Calculated properties

Calculations on the (100) surface of BeCdSi2P4 (I-4) with DD-RSH-CAM, as a correction to r²SCAN yield a depth of the DD-RSH-CAM conduction band minimum below the vacuum level of 3.72 eV and an ionisation energy of the most stable surface (DD-RSH-CAM) of 5.80 eV.